With r2SCAN+rVV10, we obtain for C8H3BrS3 (space group P21/c) an energy of formation of 0.2 eV/atom.

With PBEsol, we obtain for the Hf-Ti-In compound Hf3TiIn (space group Imm2) (+3% uniaxial deformation along [100]) (remark: without LO-TO splitting) a top optical phonon of 221 cm-1.

With HSE06+BSE, we obtain for alpha-MgSO4 (7.5 GPa) a binding energy of the lowest direct exciton of 1.233 eV and a refractive index at 589 nm with excitons of 1.677. In experiments on MgSO4 (orthorhombic, Cmcm) at ambient pressure, the refractive index is 1.56 (at 589 nm, single value).

With r2SCAN, we obtain for MgSeO3 (space group Pnma) (at 600 K) a cubic forces at classical thermal displacements percent of harmonic of 20, a four phonon percent of heat carrying phonons scattering of 8 and a tunnelling percent of conductivity of 17.

With r2SCAN, we obtain for RhPS (space group P213) a largest Pockels coefficient of 0.10 pm/V, a largest n3r of 6.06 pm/V, a largest n3r over the permittivity along the field of 0.33 pm/V and a refractive index of 3.955.

Calculations on Li2TlAlO4 (lithium thallium aluminum oxide) (space group I-42m) with r2SCAN yield a mean Bader charge (Li) of 0.89 e, a mean Bader charge (Tl) of 1.48 e, a mean Bader charge (Al) of 2.55 e and a mean Bader charge (O) of -1.45 e.

Calculations on Sr(PF6)2 (space group P-4m2) with r2SCAN+rVV10 and r2SCAN yield a strongest Raman line of 716 cm-1, a strongest Raman line percent of area of 56, a strongest Raman line efficiency of 24 ×10⁻⁹ per cm per sr, a total Raman efficiency of 42 ×10⁻⁹ per cm per sr and a mean electronic permittivity of 1.83.

Calculations on Ca2AuAg (space group P4/mmm) with BLYP yield a bulk modulus of 45 GPa.

Calculations on CsLiOsH6 (cesium lithium osmium hydride) (space group Cm) with r2SCAN yield a mean Bader basin volume (Cs) of 35.6 Å³, a mean Bader basin volume (Li) of 3.6 Å³, a mean Bader basin volume (Os) of 19.2 Å³ and a mean Bader basin volume (H) of 8.9 Å³.

Calculations on a-GeSiSbTe (atomic ratio Ge:Si:Sb:Te = 28:6:7:59) with r2SCAN+rVV10 (remark: a learned potential made the glass; its conductivities tend to be high) yield a Cahill-Pohl minimum thermal conductivity at 300 K of 0.26 W/(m K), a Cahill-Pohl minimum thermal conductivity at high temperature of 0.27 W/(m K), a longitudinal speed of sound of 2.36 km/s and a transverse speed of sound of 1.29 km/s.

With r2SCAN with HSE06's shift, we obtain for a-Zr15.4Hf12.9Mg7.5O64.2 (remark: a learned potential made the glass) a calculated Tauc gap of 5.349 eV and a refractive index at 633 nm of 2.084.

Calculations on Ni2Si (nickel silicide) (space group Cmcm) with r2SCAN yield an elastic constant (C11) of 291 GPa, an elastic constant (C12) of 180 GPa, an elastic constant (C13) of 194 GPa, an elastic constant (C22) of 306 GPa, an elastic constant (C23) of 170 GPa and an elastic constant (C33) of 312 GPa.

Calculations on a dilute P solute in CaCo2Ge2 (space group I4/mmm) with r2SCAN (remark: it replaces Ge) yield a heat of solution at saturation of 0.00 eV and a change of volume of -6.4 Å³ per solute atom.

With r2SCAN + spin-orbit coupling, we obtain for MgCrPt6 (space group P4/mmm) a magnetic anisotropy constant of 2.03 MJ/m³ and a magnetic anisotropy energy of 1.5 meV per magnetic atom.

Calculations on the Ca-Mg-Al compound Ca2MgAl2 (space group Immm) with r2SCAN yield a mean Bader basin volume (Ca) of 16.7 Å³, a mean Bader basin volume (Mg) of 12.1 Å³ and a mean Bader basin volume (Al) of 44.0 Å³.

With r2SCAN, we obtain for a-SiSe (atomic ratio Si:Se = 19:81) (remark: a learned potential made the glass) a static dielectric constant of 6.62.

With r2SCAN, we obtain for TlH2PO3 (space group Pna21) a field gradient Vzz (Tl) of -9.98 ×10²¹ V/m², a field gradient's asymmetry (Tl) of 0.83, a field gradient Vzz (P) of 4.09 ×10²¹ V/m² and a field gradient's asymmetry (P) of 0.25.

Calculations on the (1 0 2) facet of AgBSe2 (space group I-42d) (Se-terminated, with Ag2B2Se2 beneath, from the bulk band edges) with r2SCAN yield a surface ionization energy of 5.5 eV.

Calculations on BaCr4Sb2O12 (space group I4/m) with r2SCAN+U yield a volume of 12 Å³/atom.

With r2SCAN+rVV10, we obtain for RbNbOBr4 (space group C2) a nearest neighbours (Nb–O) of 1.76 Å, a nearest neighbours (Nb–Br) of 2.55 Å and a nearest neighbours (Rb–Br) of 3.40 Å.

Calculations on Nb2V4Sn3C3 (space group C2/c) with r2SCAN yield a nearest neighbours (V–C) of 2.06 Å, a nearest neighbours (Nb–C) of 2.15 Å and a nearest neighbours (V–Sn) of 2.90 Å.

With r2SCAN, we obtain for BaBi(CO3)2 (space group C2/c) a field gradient Vzz (Ba) of 8.08 ×10²¹ V/m², a field gradient's asymmetry (Ba) of 0.48, a quadrupole coupling size (Ba) of 46.1 MHz, a highest NQR line (Ba) of 23.9 MHz, a field gradient Vzz (Bi) of -130 ×10²¹ V/m² and a field gradient's asymmetry (Bi) of 0.16.

Calculations on Ti3O5 (titanium oxide) (space group P-1) with r2SCAN+U (remark: the magnetic order is undecided) yield a net moment of 0.1 μB/atom.

Calculations on rock-salt SnSe with HSE06 + spin-orbit coupling yield a undoped conductivity over relaxation time (300 K) of 0.31 ×10¹⁸ per Ω m s, a undoped conductivity over relaxation time (600 K) of 3.9 ×10¹⁸ per Ω m s and a undoped conductivity over relaxation time (900 K) of 11 ×10¹⁸ per Ω m s.

With r2SCAN, we obtain for Co4B3 (space group Pnma) a nearest neighbours (B–B) of 1.85 Å and a nearest neighbours (Co–B) of 1.98 Å.

With r2SCAN+rVV10, we obtain for AuAsSe (space group Pca21) (600 K) a lattice thermal conductivity (a) of 0.65 W/(m K), a lattice thermal conductivity (b) of 5.5 W/(m K) and a lattice thermal conductivity (c) of 4.6 W/(m K).

With r2SCAN, we obtain for K2Li14Zr3O14 (potassium lithium zirconium oxide) (space group Immm) a hydrostatic bulk modulus of 88.1 GPa.

With r2SCAN shifted to the HSE06 gap, we obtain for LiYSc4S8 (lithium yttrium scandium sulfide) (space group R3m) a refractive index at 589 nm (across c) of 2.55 and a refractive index at 589 nm (along c) of 2.52.

With HSE06, we obtain for InAl4P5 (indium aluminum phosphide) (space group I-4) a calculated band gap of 2.4 eV.

Calculations on the Ba-Pb compound BaPb3 (space group R-3m) (biaxially strained by -1.6% in the (0001) plane) with MS2 yield a density of states within about 0.4 eV of the Fermi level of 0.487 states/eV per atom.

Calculations on Ca2Pd2Sb (calcium palladium antimonide) (space group C2/c) with r2SCAN yield an elastic constant (C44) of 29.8 GPa, an elastic constant (C55) of 30.4 GPa, an elastic constant (C66) of 32.9 GPa, an elastic constant (C15) of -10.8 GPa, an elastic constant (C25) of 3.2 GPa and an elastic constant (C35) of -8.0 GPa.

With r2SCAN+D3(BJ), we obtain for neutral Zr on the In site in Zr-Ti-Pd-In compound ZrTiPdIn (space group P4mm) (supercell of 32 atoms) a density of states within about 0.4 eV of the Fermi level of 0.997 states/eV per atom.